* MoWPt4 [C2/m], +1.6% biaxial strain in the (100) plane: r2SCAN longest Pt–neighbour distance in the first coordination sphere 2.864 Å, relative change in the (100) interplanar spacing -1.071 %
* LaPtGa2 [Cmmm]: r2SCAN longest Pt–neighbour distance in the first coordination sphere 2.881 Å